DFT results

La2Pd2AsPO2 (P4mm) by DFT (r2SCAN) → bulk elastic modulus 94 GPa
Cu$_{2}$In$_{4}$SbAsTe$_{4}$ (C222) by PBEsol+D3 (remark: doubtful: it includes the strain energy of another functional's geometry) → formation energy -0.2 eV/atom
Fr$_{2}$CeCuCl$_{6}$ (Fm-3m) by r2SCAN+U → effective mass of electrons 16.00 m0
ZnMo$_{2}$O$_{7}$ (P2$_{1}$), Li$_\text{Zn}$ by r2SCAN with HSE06 band edges → zero-phonon line for electron capture in charge state 0 3.59 eV, reorganization energy for electron capture by the q = 0 defect 1.64 eV, mean phonon energy ħω for electron capture at q = 0 67 meV, lower bound on the electron–phonon coupling strength (Huang–Rhys S) for electron capture at defect charge 0 24.4, classical electron capture barrier for charge state 0 0.58 eV, emission peak energy for radiative electron capture in charge state 0 1.95 eV
amorphous Te$_{0.4}$Se$_{0.35}$Sb$_{0.25}$ by r2SCAN with HSE06's shift (remark: a learned potential made the glass) → refractive index at 1550 nm 4.223
InAl$_{2}$N$_{3}$ (Cmc2$_{1}$), electrons as charge carriers by HSE06 + SOC → 300 K Seebeck coefficient when doped to 1e+18 carriers per cubic centimeter -330 uV/K, 300 K Seebeck coefficient when doped to 1e+19 carriers per cubic centimeter -149 uV/K, 300 K Seebeck coefficient when doped to 1e+20 carriers per cubic centimeter -41 uV/K
KCa$_{4}$(BO$_{3}$)$_{3}$ (Ama2), Be$_\text{B}$, Wyckoff position 4b at (0.25, 0.33, 0.82) by r2SCAN with HSE06 band edges → PL band width W(300 K) for electron capture by the 0 state 0.87 eV
BaCaCuBiO$_{5}$ (P4mm), La$_\text{Ca}$, 1 out of 4 by GAM → DOS near E$_{F}$ (about ±0.4 eV) 0.244 states/eV per atom, net μ$_{spin}$ per cell 0.017 μ_B, highest spin magnetic moment among all atomic sites 0.001 μ_B